1. triclinic Al2SnSi3O11 [P1]: optB88-vdW (remark: doubtful: it includes the strain energy of another functional's geometry) energy of formation -2.8 eV per atom
2. tetragonal V2CrNi9 [P4/mmm]: DFT (r2SCAN) energy of formation -0.1 eV per atom
3. trigonal Sc4As3Se [P-3m1]: DFT (r2SCAN) energy of formation -1.6 eV per atom
4. scheelite dysprosium vanadate: DFT (r2SCAN) energy of formation -3.3 eV per atom
5. NbC [P-6m2]: PET-OMat-S (machine-learned potential) energy of formation -0.1 eV per atom [experiment: NbC (Fm-3m): formation enthalpy -138.9 kJ/mol (298 K)]
6. Ti6Ge2Si [P-62m]: WC (remark: doubtful: it includes the strain energy of another functional's geometry) energy of formation -0.7 eV per atom
7. V2CuCS2 [P3m1]: PET-OMAD-S (machine-learned potential) energy of formation -0.7 eV per atom
8. YSc2Te [Pnma]: DFT (r2SCAN) energy of formation -0.6 eV per atom
9. orthorhombic Pd2MnSi [Cmcm]: DFT (r2SCAN) energy of formation -0.6 eV per atom
10. rhombohedral Ba2CaPt9 [R-3m]: DFT (r2SCAN) energy of formation -0.7 eV per atom
11. Sr2CoGaN [P4/mmm]: DFT (r2SCAN) energy of formation -0.5 eV per atom
12. Zn2GaO2N [Cmc21]: HSE06+D3 energy of formation -1.2 eV per atom
13. HfNi4Pd [F-43m]: DFT (r2SCAN) energy of formation -0.4 eV per atom
14. rhombohedral Li2Ca(CO3)2 [R-3]: r2SCAN+rVV10 energy of formation -2.2 eV per atom
15. rhombohedral CaMgS2 [R-3m]: RPA@r2SCAN (remark: doubtful: it includes the strain energy of another functional's geometry) energy of formation -2.1 eV per atom
16. tetragonal AgZnSn [I4/mmm]: DFT (r2SCAN) energy of formation 0.1 eV per atom
17. monoclinic HfTaO3N [Cm]: DFT (r2SCAN) energy of formation -2.9 eV per atom
18. tetragonal B2PAs [I-42d]: DFT (PBEsol) energy of formation -0.2 eV per atom
19. rhombohedral WV2C2 [R-3m]: SevenNet-0 (machine-learned potential) energy of formation -0.3 eV per atom
20. Co3MnN4 [I-42m]: DFT (r2SCAN) energy of formation 0.0 eV per atom
21. La2Co4Sb3As [Amm2]: hybrid DFT (HSE06) (remark: doubtful: it relaxed to a cell whose proportions differ from the given one's by over 8%) energy of formation -0.7 eV per atom
22. hexagonal barium tin oxide [P6_3/mmc]: DFT (r2SCAN) energy of formation -2.4 eV per atom
23. tetragonal Al4PAs2Sb [I-42m]: PET-OMat-S (machine-learned potential) energy of formation -0.4 eV per atom
24. tetragonal Zr2MoGe2 [P4/mbm]: hybrid DFT (HSE06) (remark: doubtful: it includes the strain energy of another functional's geometry) energy of formation -0.8 eV per atom